Crystal	Symmetry	Theory	Result
Al$_3$CuPt$_4$	I4/mmm, #139	DFT (r2SCAN)	field gradient Vzz (Cu) -2.56 ×10²¹ V/m²; field gradient's asymmetry (Cu) 0.00; quadrupole coupling size (Cu) 13.6 MHz; highest NQR line (Cu) 6.80 MHz
ZnRh$_5$Ca$_2$P$_2$	P4/mbm, #127	DFT (r2SCAN)	interband ε2 (3 eV) 9.3; interband ε2 (5 eV) 6.9